DFT results

## cubic LiCu2Al [Fm-3m, no. 225]
PET-MAD corrected by r2SCAN results
latent heat of fusion per unit volume of the cold crystal: 1.37 kJ/cm³